At the DFT-PBEsol level, SrC2N2Te2 [C2/c] shows a unit cell volume of 644.5 Å³ and a number of formula units Z of 4.
At the DFT-PBEsol level, rutile MoO2 shows a volume of the unit cell of 67.50 Å³ and a number of formula units Z of 2.
According to DFT-r2SCAN, MgAu2O4 [I41/amd] has a conventional cell volume of 404.9 Å³ and a number of formula units Z of 4.
According to HSE12, Ta3Ga2B2 [Immm] has a conventional cell volume (Z = 2) of 183.1 Å³.
According to DFT-r2SCAN, HfOSe [P213] has a unit cell volume of 195.7 Å³ and a number of atoms in the cell of 12.
At the AM05 level, AgGaTeSe [I212121] shows a unit cell volume of 448.7 Å³ and a number of atoms in the cell of 16.
According to DFT-r2SCAN, La2Pt6P3 [I41/amd] has a unit-cell volume (44 atoms) of 801.7 Å³.
According to r²SCAN+rVV10, BaV2O6 [P-31m] has a conventional cell volume of 120.7 Å³ and a number of atoms in the cell of 9.
At the DFT (LDA) level, La2SiGe [Pmn21] shows a volume of the unit cell of 198.2 Å³ and a number of formula units Z of 2.
At the RPBE level, GdPt2 [Fd-3m] shows a volume of the unit cell (24 atoms) of 471.4 Å³.
At the DFT-r2SCAN level, YHf4N6 [Cmcm] shows a volume of the unit cell of 545.6 Å³ and a number of atoms in the cell of 44.
According to DFT-r2SCAN, cubic Cu2Se [Fm-3m] has a conventional cell volume of 193.0 Å³ and a number of atoms in the cell of 12.